PuIn2 (Fd-3m)
functional: MACE-MPA-0 (machine-learned potential)
compression modulus: 54 GPa

Sr2Ag2NiO2Se2 (I4/mmm)
functional: PET-OMat-S (machine-learned potential)
compression modulus: 67 GPa

Lu2SSe2 (C2/m), C2/m configuration
functional: SevenNet-l3i5 (machine-learned potential)
compression modulus: 48 GPa

Mn8Ge2B3 (Pmmn)
functional: r²SCAN
compression modulus: 124 GPa